crystal & space group & theory & remark & result \\
\hline
CrB-type VB(0 1 0) & - & RPBE & - & adsorption energy of H by RPBE -0.63 eV \\
Ca1 Co1 Si1(0 0 1) & P4/nmm, no. 129 & RPBE & relaxed again to a c axis 16% longer than its try's & adsorption energy of H by RPBE -0.10 eV; adsorption energy of N by RPBE -0.98 eV; adsorption energy of H less that of N by RPBE 0.88 eV \\